Calculated properties

At the r2SCAN+rVV10 level, Ca2Ga2O2Se3 (P-3m1) shows a lattice strain on going from bulk to free-standing monolayer of 0.0 %, an interlayer d-spacing of the bulk of 14.81 angstrom and a d_min (interlayer, atom to atom) of 3.98 angstrom.